Compound; Symmetry; Theory; Result
Hg3Al3Sb3SO2; Cm, no. 8; PBEsol; "unit-cell volume 638.5 Å³; number of atoms in the cell 24"
Ta2W3; R-3m, no. 166; r2SCAN-L; "cell volume V (hexagonal axes) 251.6 Å³; number of atoms in the cell 15"